Computed values

Task: estimate the r2SCAN+rVV10 result for potassium chromium plutonium sulfide (K3CrPu3S8) [No. 166].
Answer: energy above hull 38 meV/atom, cohesive energy 4.55 eV/atom, states at Fermi level 0.51 per eV per atom, unenhanced Sommerfeld coefficient 18.0 mJ/(mol K²), density 4.81 g/cm³ and formation energy with spin-orbit coupling -1.732 eV/atom

Task: estimate the DFT-r2SCAN result for Y3Zn4Si4 [Immm].
Answer: energy above hull 7 meV/atom, cohesive energy 3.96 eV/atom, states at Fermi level 0.26 per eV per atom, unenhanced Sommerfeld coefficient 6.7 mJ/(mol K²) and density 5.28 g/cm³

Q: What does DFT-r2SCAN give for Ni4ZnSn intermetallic [No. 12]?
A: The energy above hull is 104 meV/atom, the cohesive energy is 3.96 eV/atom, the states at Fermi level is 0.62 per eV per atom, the unenhanced Sommerfeld coefficient is 8.70 mJ/(mol K²), the density is 9.39 g/cm³ and the formation energy with spin-orbit coupling is -0.070 eV/atom.

Task: estimate the r2SCAN+rVV10 result for glassy silicon zirconium titanium boron oxide (Si0.73Zr0.12Ti0.09B0.06O1.97) (remark: a learned potential made the glass).
Answer: vibrational entropy at 300 K 1.85 k_B per atom and zero-point energy 98.9 meV/atom

Task: estimate the DFT-r2SCAN result for potassium protactinium tin oxide (K4Pa3SnO12) [No. 229].
Answer: energy above hull 66 meV/atom, cohesive energy 5.88 eV/atom, states at Fermi level 0.71 per eV per atom, unenhanced Sommerfeld coefficient 33.4 mJ/(mol K²), density 6.10 g/cm³ and formation energy with spin-orbit coupling -2.913 eV/atom

Q: What does DFT-r2SCAN give for magnesium ruthenium germanide (Mg2RuGe2) [No. 12]?
A: The energy above hull is 80 meV/atom, the cohesive energy is 3.77 eV/atom, the states at Fermi level is 0.41 per eV per atom, the unenhanced Sommerfeld coefficient is 4.80 mJ/(mol K²) and the density is 5.47 g/cm³.

Q: What does PBEsol+DMFT give for PdNi2Al intermetallic [No. 123] (uniaxially strained by -1.5% along [001], zero transverse strain)?
A: The electronic heat capacity coefficient γ is 21.228 mJ/(mol K²).

Q: What does DFT-r2SCAN give for Sc6Mg2CS [No. 225]?
A: The energy above hull is 2 meV/atom, the cohesive energy is 4.46 eV/atom, the states at Fermi level is 0.71 per eV per atom, the unenhanced Sommerfeld coefficient is 16.7 mJ/(mol K²) and the density is 2.81 g/cm³.

Q: What does r2SCAN, harmonic give for Zr2(CN2)N2 [No. 164]?
A: The ratio of the lowest phonon gap's upper edge to its lower (1 if there is no gap) by r2SCAN is 1.16, the zero-point energy by r2SCAN is 93.5 meV per atom and the vibrational entropy at 298 K by r2SCAN is 116.2 J/(mol K).

Task: estimate the DFT-r2SCAN result for ZrCo4In intermetallic [No. 216].
Answer: energy above hull 37 meV/atom, cohesive energy 4.66 eV/atom, states at Fermi level 1.37 per eV per atom, unenhanced Sommerfeld coefficient 19.44 mJ/(mol K²) and density 8.75 g/cm³

Task: estimate the PBEsol+DMFT result for NiAu6Al [P4/mmm].
Answer: electronic heat capacity coefficient γ 13.464 mJ/(mol K²)

Task: estimate the DFT-r2SCAN result for Zr3Fe8Co [R3m].
Answer: energy above hull 80 meV/atom, cohesive energy 5.04 eV/atom, states at Fermi level 0.79 per eV per atom, unenhanced Sommerfeld coefficient 22.3 mJ/(mol K²) and density 7.63 g/cm³